DFT results

| Crystal | Case | Theory | Average distance from the dopant site to its 12 nearest neighbors [Å] | Relative change in volume per atom [%] |
|---|---|---|---|---|
| CuAu-type LiBi | Sb<sub>Bi</sub>, 1 in every 16 substituted | r²SCAN | 3.170 | -0.412 |